Calculated properties

Formula & Symmetry & Theory & Result \\
\hline
LiAlS$_2$ & Pmc2$_1$, No. 26 & r2SCAN & unit cell volume (Z = 2) 157.9 Å³; volume per atom 19.74 Å³ \\
Sn$_3$BN$_5$ & P2$_1$/m, No. 11 & r2SCAN & volume of the unit cell 209.2 Å³; number of atoms in the cell 18 \\
BaPdLiGa & R3m, No. 160 & optPBE-vdW & cell volume (hexagonal axes) 300.8 Å³; number of formula units Z 3; volume per atom 25.07 Å³ \\
LiGaRh4O8 & F-43m & r2SCAN & unit cell volume (56 atoms) 608.2 Å³ \\
CaHfGa & P4/nmm, No. 129 & vdW-DF3-opt2 & unit-cell volume 146.4 Å³; number of formula units Z 2 \\
NaIn$_4$I$_5$ & R-3m, No. 166 & HSE06 & unit-cell volume (hexagonal axes, 30 atoms) 1251 Å³ \\
Cs$_2$S$_2$ & Immm, No. 71 & r2SCAN & cell volume V 344.5 Å³; number of atoms in the cell 8; volume per atom 43.06 Å³ \\
LuSeO$_3$Cl & Pnma, No. 62 & r²SCAN+D4 & cell volume 419.3 Å³; number of atoms in the cell 24 \\
La$_3$RuSn & Pm-3m, No. 221 & r2SCAN & unit cell volume 160.2 Å³; number of formula units Z 1; volume per atom 32.05 Å³ \\
AgHg$_2$InTeSe$_3$ & Cm, No. 8 & PET-MAD-S 1.6 (machine-learned potential) & unit cell volume 483.0 Å³; number of atoms in the cell 16 \\
LiAgCl$_2$ & P4/mmm, No. 123 & PBE & unit-cell volume 81.81 Å³; number of atoms in the cell 4; volume per atom 20.45 Å³ \\
LiHf$_2$N$_3$ & Cmcm, No. 63 & HSE06 & volume of the conventional unit cell 319.0 Å³; number of formula units Z 4 \\
PuSb & P4/mmm, No. 123 & TM & cell volume V (2 atoms) 49.37 Å³; volume per atom 24.69 Å³ \\
Sr$_5$Bi$_2$O$_2$ & P4/mmm, No. 123 & LDA & cell volume 243.2 Å³; number of formula units Z 1 \\
TiReS$_3$Se & P3m1, No. 156 & rVV10 & cell volume 117.0 Å³; number of atoms in the cell 6; volume per atom 19.50 Å³ \\
BiSb$_4$Te$_2$ & R-3m, No. 166 & vdW-DF-cx & unit cell volume (hexagonal axes) 656.5 Å³; number of formula units Z 3 \\
Cu2SnPd & P-6m2 & PET-OMat-S (machine-learned potential) & unit cell volume (4 atoms) 68.89 Å³; volume per atom 17.22 Å³ \\
Zr$_3$Pt$_2$Si$_4$ & C2/m, No. 12 & r2SCAN & unit cell volume 301.3 Å³; number of atoms in the cell 18 \\
WMo2SnS8 & Pm & rev-vdW-DF2 & unit cell volume (12 atoms) 231.4 Å³ \\
calcite-type GaBO$_3$ & - & PBE & cell volume (hexagonal axes, Z = 6) 267.4 Å³; volume per atom 8.912 Å³ \\
NaCl-type ThS & - & MACE-MPA-0 (a learned potential that was trained on PBE), at its own relaxed structure and not DFT's & conventional cell volume 187.4 Å³; number of formula units Z 4 \\
Mg$_3$CdZn$_4$S$_8$ & Pm, No. 6 & MACE-MPA-0 (machine-learned potential) & conventional cell volume 352.4 Å³; number of atoms in the cell 16 \\
GeSi$_3$O$_8$ & P3, No. 143 & PBE & unit cell volume 200.5 Å³; number of formula units Z 1 \\
Gd2O2Se & I4/mmm & PBEsol & unit-cell volume (Z = 2) 176.8 Å³ \\
AuAgCuIn & P3m1, No. 156 & PBEsol & cell volume (Z = 1) 67.69 Å³ \\
In$_5$SbAs$_4$ & I-4m2, No. 119 & vdW-DF & volume of the conventional unit cell 658.9 Å³; number of formula units Z 2 \\
Y$_3$MgZn & Cmcm, No. 63 & r2SCAN & unit cell volume 535.6 Å³; number of formula units Z 4 \\
ScAlN$_2$ & P4/mmm, No. 123 & vdW-DF-cx & volume of the unit cell 40.23 Å³; number of formula units Z 1 \\
LaTh$_2$PS$_4$ & Pnma, No. 62 & r²SCAN+rVV10 & volume of the conventional unit cell 757.4 Å³; number of formula units Z 4 \\
ZrNb$_3$C$_4$ & I4/mmm, No. 139 & PBEsol & unit-cell volume 182.2 Å³; number of formula units Z 2 \\
YHf$_2$Rh$_3$ & P4/mmm, No. 123 & SCAN & unit cell volume 107.5 Å³; number of formula units Z 1 \\
Hf$_4$AuHgC$_2$ & P-6m2, No. 187 & PBEsol & conventional cell volume (Z = 1) 130.9 Å³ \\